DFT results

| Compound | Theory | E$_{b}$ [meV Å⁻²] | Vertical distance between the layers [Å] | Interfacial dipole shift [eV] |
|---|---|---|---|---|
| monolayer TeO$_{2}$ stacked on monolayer HfS$_{3}$ | r²SCAN+rVV10 | 15.75 | 3.114 | 0.019 |
| monolayer Mo$_{0.25}$W$_{0.75}$S$_{2}$ stacked on monolayer SiH | r²SCAN+rVV10 | 9.95 | 2.687 | 0.022 |